* NaLi3Rh2O6 in C2/m: HSE06 calculated band gap Eg 0.95 eV
* orthorhombic O2Sr in Pnma: r2SCAN (remark: has imaginary modes) lowest phonon frequency ω_min (imaginary shown as negative) -27 1/cm, phonon cutoff frequency 884 1/cm
* tetragonal Cl4Cs2I2Nb in I4/mmm, (100) slab, 7.7-Å-thick slab: PBEsol workfunction 4.32 eV
* orthorhombic AlGaNiO4 in Imma, 600 K: r²SCAN+U κL 16 W/(m·K), κL (isotopically pure) 17 W/(m·K), polycrystalline lattice thermal conductivity (100 nm grain size) 9.7 W/(m·K), thermal diffusivity due to phonons 4.2 mm²/s, heat capacity at constant volume (Cv) 3.90 MJ/(m³ K), specific-heat-weighted anharmonic phonon linewidth in percent of frequency 1.8
* Sr4Sn3O10 in I4/mmm: r2SCAN ε∞ 3.77, ionic dielectric constant 24.2, optical refractive index 1.94, birefringence Δn 0.006, normal-incidence reflectivity from ε∞ 0.102, clamped-ion polarisability 27.2 Å³ per formula unit
* Ca2Pd2Cu4P5 in I4/mmm: r2SCAN Drude plasma energy ħΩ_p 3.76 eV, Fermi velocity vF (rms) 5.64 ×10⁵ m/s, ρ0λ product 20.2 ×10⁻¹⁶ Ω m², minimum unscreened plasma frequency 3.54 eV, Drude plasma energy (maximum over directions) 3.87 eV, ρλ along the most favorable axis 19.1 ×10⁻¹⁶ Ω m²
* monoclinic Cl6Ge2K in C2/m: r²SCAN+rVV10 Ge quadrupolar coupling constant CQ (absolute value) 28.9 MHz, highest nuclear quadrupole resonance frequency of germanium 4.74 MHz
* trigonal NiO6SrTe in P312: HSE06 calculated band gap Eg 3.21 eV
* Co6Ni5Rh in Cmmm: r2SCAN second-order elastic constant C11 247 GPa, second-order elastic constant C12 241 GPa, second-order elastic constant C13 148 GPa, second-order elastic constant C22 273 GPa, second-order elastic constant C23 177 GPa, second-order elastic constant C33 327 GPa
* Mg5HfIn6 in Immm: r2SCAN average partial charge on magnesium by Bader partitioning 1.44 e, average partial charge on hafnium by Bader partitioning 0.70 e, average partial charge on indium by Bader partitioning -1.32 e
* cherepanovite (AsRh): r2SCAN Rh RMS displacement per axis at 0 K 0.037 Å, As RMS displacement per axis at 0 K 0.037 Å
* Pb4MgSe5 in R-3m: r²SCAN + spin-orbit coupling valence-band spin splitting Δv 0.00 meV, coefficient α of the SOC-induced valence-band spin splitting 0.00 eV Å, CB spin splitting 0.00 meV, linear spin-splitting coefficient of the conduction band 0.00 eV Å
* Mg4RhAg2 in R-3m: r2SCAN maximum ρλ over the transport axes 15.1 ×10⁻¹⁶ Ω m²
* cubic CdPo in F-43m, n-type conduction: HSE06 + spin-orbit coupling peak relaxation-time-normalized power factor at 300 K 0.89 ×10¹⁰ W/(m K² s), peak relaxation-time-normalized power factor at 600 K 2.5 ×10¹⁰ W/(m K² s), peak relaxation-time-normalized power factor at 900 K 5.1 ×10¹⁰ W/(m K² s)
* monoclinic H3O4P in P21/c: rev-vdW-DF2 calculated minimum direct energy gap 5.84 eV
* a-Ge0.47Te0.22Se0.31: r²SCAN+rVV10 (remark: a learned potential made the glass) specific heat capacity in the harmonic approximation at 100 K 0.212 kJ/(kg K), specific heat capacity in the harmonic approximation at 150 K 0.247 kJ/(kg K), specific heat capacity in the harmonic approximation at 200 K 0.263 kJ/(kg K), specific heat capacity in the harmonic approximation at 250 K 0.271 kJ/(kg K), specific heat capacity in the harmonic approximation at 300 K 0.276 kJ/(kg K), specific heat capacity in the harmonic approximation at 400 K 0.281 kJ/(kg K)